DFT results

[optB88-vdW] RuSn (P63/mmc): unit-cell volume = 81.97 Å³, number of atoms in the cell = 4
[DFT-r2SCAN] monoclinic Cs₂K₂LiInSn₃ (Cc): unit-cell volume (Z = 4) = 1471 Å³
[DFT (LDA)] monoclinic ordered LiBa₀.₅Sr₀.₂₅Ca₀.₂₅Bi (C2/m): unit-cell volume = 677.3 Å³, number of atoms in the cell = 24, volume per atom = 28.22 Å³
[DFT-r2SCAN] monoclinic Y₂Zn₂O₅ (P2₁/c): unit-cell volume = 486.4 Å³, number of atoms in the cell = 36
[r2SCAN+rVV10] monoclinic C₆H₁₄N₄ (C2/c): unit-cell volume (96 atoms) = 778.6 Å³
[SevenNet-l3i5 (machine-learned potential)] orthorhombic SrZrO₃ (Imma): unit-cell volume = 287.8 Å³, number of formula units Z = 4
[vdW-DF] rhombohedral Hg₂SeTe (R3̄m): unit-cell volume (hexagonal axes) = 344.3 Å³, number of formula units Z = 3, volume per atom = 28.69 Å³
[GFN1-xTB (tight binding)] rhombohedral ordered Ga₀.₂₅Al₀.₇₅Sb₀.₂₅As₀.₇₅ (R3m): unit-cell volume (hexagonal axes, 24 atoms) = 558.7 Å³, volume per atom = 23.28 Å³
[DFT (LDA)] WMoTe4 (P-6m2): unit-cell volume (6 atoms) = 142.9 Å³
[PET-OMat-S+D3(BJ) (machine-learned potential)] InAlP2 (P-4m2): unit-cell volume = 181.7 Å³, number of atoms in the cell = 8
[DFT (LDA)] monoclinic SnGeS₄ (P2/m): unit-cell volume = 119.9 Å³, number of formula units Z = 1, volume per atom = 19.98 Å³
[PW91] TiMo5 (P4/mmm): unit-cell volume (Z = 1) = 95.03 Å³